DFT results

formula	symmetry	case	method	remark	result
barium strontium aluminum germanide (Ba$_2$SrAl$_2$Ge$_2$)	Immm	-	DFT (r2SCAN)	-	interband part of Im ε(ω) at a photon energy of 0.5 eV 5.2; interband part of Im ε(ω) at a photon energy of 0.75 eV 9.4; interband part of Im ε(ω) at a photon energy of 1 eV 9.8; interband part of Im ε(ω) at a photon energy of 1.25 eV 12; interband part of Im ε(ω) at a photon energy of 1.5 eV 12; interband part of Im ε(ω) at a photon energy of 2 eV 16
cesium silver fluoride (Cs$_4$Ag$_3$F$_{10}$)	I4/mmm	-	DFT (r2SCAN)	-	NN Ag–F separation 2.16 angstrom; NN Cs–F separation 3.01 angstrom
SrSi$_6$N$_8$	Imm2	P-on-N substitution (P$_{\mathrm{N}}$), 4c site (0.21, 0, 0.56), most favorable growth conditions for this defect	r2SCAN with HSE06 band edges	-	defect formation energy ΔH$_D$,q (q = +2, E$_F$ = E$_V$) 0.40 eV; defect formation energy ΔH$_D$,q (q = +1, E$_F$ = E$_V$) 0.65 eV; defect formation energy ΔH$_D$,q (q = 0, E$_F$ = E$_V$) 1.79 eV
FeCoIrAl intermetallic	F$\bar{4}$3m	-	DFT (r2SCAN)	-	total DOS at the Fermi energy calculated with SOC 0.16 per eV per atom; binding energy per atom relative to free atoms (SOC included) 5.35 eV atom⁻¹
InGa5Se2S4	Cm	sheet, 2 layers	HSE06+D3	doubtful	E$_{vac}$ − E$_{CBM}$ 4.0 eV
rubidium copper iodide (Rb$_3$CuI$_2$)	Immm	(001) biaxial strain, ε = +1%	DD-RSH-CAM	-	theoretical electronic band gap 3.7 eV
CaCuGa	Pnma	-	DFT (r2SCAN)	-	wavelength at the reflectance minimum 610 nm; reflectivity at the dip wavelength 56 %
Mg2LaZnP3	P63/mmc	-	optB86b-vdW	doubtful: it includes the strain energy of another functional's geometry	ΔE$_f$ -0.9 eV atom⁻¹
MgGa2Te4	R-3m	-	r2SCAN+rVV10 shifted to the HSE06 gap	-	refractive index extrapolated to infinite wavelength 2.94; optical dielectric constant 8.62; refractive index at 589 nm 3.23; double refraction at long wavelengths 0.190; refractive-index anisotropy at 589 nm 0.488; photon energy hν at the 1 per micron onset of direct absorption 1.28 eV
Co3RhAs4	Pm	-	DFT (r2SCAN)	-	electric field gradient V$_{zz}$ at Rh -2.28 ×10²¹ V/m²; asymmetry parameter η of the Rh EFG tensor 0.95
Cs3RbAu6S5	P31m	-	r2SCAN+rVV10 shifted to the HSE06 gap	-	refractive index extrapolated to infinite wavelength 2.19; optical dielectric constant 4.81; refractive index at 589 nm 2.30; double refraction at long wavelengths 0.177; refractive-index anisotropy at 589 nm 0.212; ν$_d$ 14
Ga$_2$SiO$_4$F$_2$	Pnma	-	DFT (r2SCAN)	-	optical dielectric constant 2.93; vibrational part of the static dielectric constant 4.93; index of refraction 1.71; birefringence δ 0.032; reflectivity below the band gap 0.069; clamped-ion polarisability 8.66 Å³ per formula unit
Ba5BiPO2	Cm	-	HSEsol	-	theoretical electronic band gap 1.7 eV
UOS	P4/nmm	(100) surface, 3.7 Å film	r2SCAN+SOC	doubtful: it includes the strain energy of another functional's geometry	surface energy σ 0.5 J/m^2
Bi$_2$(SeO$_3$)$_3$	P2$_1$/c	interstitial Li atom (Li$_{\mathrm{i}}$), Δμ at the growth limit of lowest defect ΔH$_f$	r2SCAN with HSE06 band edges	further charges may be stable	midgap formation energy 0.73 eV
Sn$_6$S$_2$SeTe$_3$	C2/m	-	DFT (PBEsol)	-	V/N 28 Å^3/atom